{"compound": "ZnInIO₆", "space_group": "No. 150", "method": "HSE06+D3", "unit cell volume [Å³]": 313.5, "number of atoms in the cell": 27}
{"compound": "YScN₂", "space_group": "No. 12", "method": "GGA-PBE", "unit cell volume [Å³]": 317.4, "number of formula units Z": 6}
{"compound": "Ti₂PtAl₅", "space_group": "No. 65", "method": "GGA-PBEsol", "unit cell volume (Z = 2) [Å³]": 240.9}
{"compound": "InGaAlAs₃", "space_group": "No. 31", "method": "LDA", "unit cell volume (Z = 2) [Å³]": 286.4}
{"compound": "AlB4P5", "space_group": "Cm", "method": "GFN1-xTB (tight binding)", "unit cell volume (20 atoms) [Å³]": 273.4, "volume per atom [Å³]": 13.67}
{"compound": "Zn2Cd3Hg3Se2Te6", "space_group": "P1", "method": "GGA-PBEsol", "conventional cell volume [Å³]": 500.1, "number of atoms in the cell": 16}
{"compound": "Cr₄MoN₃", "space_group": "No. 194", "method": "r²SCAN", "remark": "not the ground state; doubtful", "cell volume [Å³]": 168.2, "number of atoms in the cell": 16}
{"compound": "V₄NiGaC₂", "space_group": "No. 187", "method": "SevenNet-0 (machine-learned potential)", "cell volume [Å³]": 93.07, "number of atoms in the cell": 8}
{"compound": "Ca2CdAsSb", "space_group": "Cmc21", "method": "optPBE-vdW", "cell volume [Å³]": 568.8, "number of atoms in the cell": 20}
{"compound": "Ba12Si3O5", "space_group": "Ia-3d", "method": "r²SCAN+rVV10", "unit cell volume [Å³]": 5165, "number of atoms in the cell": 160}
{"compound": "RuRh", "space_group": "No. 187", "method": "r²SCAN", "cell volume (2 atoms) [Å³]": 27.20}
{"compound": "RbCuTiTe₃", "space_group": "No. 11", "method": "r²SCAN+rVV10", "volume of the unit cell (12 atoms) [Å³]": 352.7}
{"compound": "CaMnTe₂", "space_group": "No. 166", "method": "r²SCAN", "unit cell volume (hexagonal axes) [Å³]": 344.2, "number of atoms in the cell": 12}
{"compound": "rutile-type chromium(IV) oxide", "method": "r²SCAN+U", "unit cell volume (Z = 2) [Å³]": 56.88}
{"compound": "PdO₈ICl", "space_group": "No. 146", "method": "r²SCAN+rVV10", "unit-cell volume (hexagonal axes, 33 atoms) [Å³]": 469.7, "volume per atom [Å³]": 14.23}
{"compound": "K5SnO3", "space_group": "C2/m", "method": "r²SCAN+rVV10", "cell volume [Å³]": 973.4, "number of atoms in the cell": 36, "volume per atom [Å³]": 27.04}